[r2SCAN+rVV10] Cl3 Pr1 Sm1 (space group C2/m, no. 12) (remark: 4f levels left out): energy above hull (E_hull) = 1 meV per atom, crystal density = 4.69 g cm⁻³
[r2SCAN with HSE06 band edges] Cu2 Hg1 S2 Si1 Te2 (space group C2, no. 5), v_Hg defect, under the most favorable growth conditions for the defect (remark: further charges may be stable): formation energy with the Fermi level at midgap = 0.58 eV
[r2SCAN+rVV10 with HSE06 band edges] antimony phosphate (space group P21/m, no. 11), N_O defect, Wyckoff 2e, x = 0.83, y = 0.25, z = 0.33: zero-phonon line energy E_ZPL for capture of an electron by the defect with charge 0 = 3.98 eV
[r2SCAN] WCr4Ru (space group F-43m): imaginary dielectric function ε2 (interband only) at 0.5 eV = 119, imaginary dielectric function ε2 (interband only) at 0.75 eV = 71, imaginary dielectric function ε2 (interband only) at 1 eV = 49, imaginary dielectric function ε2 (interband only) at 1.25 eV = 51, imaginary dielectric function ε2 (interband only) at 1.5 eV = 59, imaginary dielectric function ε2 (interband only) at 2 eV = 40